Calculated properties

Formula	Symmetry	Functional	Result
Mg$_{8}$FeAl$_{15}$O$_{32}$	No. 166	r²SCAN	cell volume V (hexagonal axes, 168 atoms) 1599 Å³
CuCNS	P63mc	GGA-PBEsol	unit cell volume 133.2 Å³; number of formula units Z 2
Ca$_{3}$Al$_{3}$Si$_{2}$NbO$_{14}$	No. 150	r²SCAN	unit cell volume (Z = 1) 272.9 Å³
LiAsWO$_{6}$	No. 74	GGA-PBEsol	volume of the unit cell 477.6 Å³; number of atoms in the cell 36; volume per atom 13.27 Å³